Simulation summary

When Li<sub>2</sub>CrMoO<sub>4</sub> in Imma, No. 74 is calculated with r2SCAN+U, the volume of the conventional unit cell is 304.0 Å³ and the number of atoms in the cell is 32.
When MnNb<sub>2</sub>O<sub>6</sub> in P4<sub>2</sub>/mnm, No. 136 is calculated with r2SCAN, the volume of the conventional unit cell (Z = 2) is 210.4 Å³.
When YCl3 in C2/m is calculated with vdW-DF2, the volume of the conventional unit cell is 509.9 Å³ and the number of formula units Z is 4.
We ran r2SCAN on ZnTaNbO<sub>6</sub> in P2<sub>1</sub>2<sub>1</sub>2, No. 18 and found that its volume of the conventional unit cell is 409.3 Å³ and its number of atoms in the cell is 36.
We ran LDA on K2GeBr4 in C2/m and found that its volume of the conventional unit cell (Z = 2) is 403.2 Å³.
When ZrInSn<sub>2</sub> in P4/mmm, No. 123 is calculated with r2SCAN, the volume of the conventional unit cell is 93.88 Å³ and the number of formula units Z is 1.
When B<sub>5</sub>N<sub>3</sub>P<sub>2</sub> in Imm2, No. 44 is calculated with r2SCAN, the volume of the conventional unit cell (Z = 2) is 160.5 Å³ and the volume per atom is 8.023 Å³.
When laurionite (Pb(OH)Cl) is calculated with r2SCANh, the volume of the conventional unit cell is 281.1 Å³ and the number of atoms in the cell is 16.